r2SCAN+rVV10 gives Rb2LiAlP2 in No. 72 a field gradient Vzz (Rb) of -1.35 ×10²¹ V/m², a field gradient's asymmetry (Rb) of 0.03, a quadrupole coupling size (Rb) of 4.37 MHz, a highest NQR line (Rb) of 2.19 MHz, a field gradient Vzz (Li) of 0.137 ×10²¹ V/m² and a field gradient's asymmetry (Li) of 0.04.

DFT-r2SCAN gives Co5Pt in Amm2 a states at Fermi level with spin-orbit coupling of 0.81 per eV per atom and a cohesive energy with spin-orbit coupling of 4.73 eV/atom.

r2SCAN+U gives CsNiInF6 in Imma an energy above hull of 0.0 meV/atom and a density of 4.57 g/cm³.

DFT-r2SCAN predicts that AgCrTiS4 in No. 24 has a nearest neighbours (Ti–S) of 2.39 Å, a nearest neighbours (Cr–S) of 2.43 Å and a nearest neighbours (Ag–S) of 2.44 Å.

r2SCAN with HSE06 band edges predicts that BaAgScS3 in Pnma has a p type limit above valence band of -0.21 eV and a n type limit below conduction band of 0.84 eV.

r2SCAN+rVV10 predicts that C13H9AgN4O3 in No. 9 has an energy of formation of -0.03 eV/atom.

mBEEF gives CaPb2SnTe4 in No. 123 a mean electron mass of 0.16 m_e.

DFT-r2SCAN predicts that CeAcSbO2 in I4mm has a net moment of 0.00 μB/atom.